Computed values

Within PET-OMAD, anharmonic (SCPH) (on a structure that the potential relaxed and DFT didn't), CsSnI3 (Pm-3m) (temperature: 300) is found to have a minimum static SCPH frequency in the supercell at room temperature with a machine-learning interatomic potential of -12 cm⁻¹, a static-limit frequency of the lowest-lying mode that doubles the unit cell, from SCPH at room temperature with a machine-learned force field of -12 cm⁻¹, a static ω(Γ) of the lowest optical mode, if IR-active, at room temperature (SCPH, MLIP) of 23 cm⁻¹, a degree of anharmonicity σ at room temperature from SCPH with a machine-learning potential of 0.63 and a minimum T with no imaginary phonon modes (SCPH + MLIP) of 690 K. rhombohedral F6Na2Ni (R-3) (temperature: 300) was studied in PET-OMat, anharmonic (SCPH) (on a structure that the potential relaxed and DFT didn't), where its minimum static SCPH frequency in the supercell at room temperature with a machine-learning interatomic potential equals -31 cm⁻¹, its static-limit frequency of the lowest-lying mode that doubles the unit cell, from SCPH at room temperature with a machine-learned force field equals -31 cm⁻¹ and its degree of anharmonicity σ at room temperature from SCPH with a machine-learning potential equals 0.32.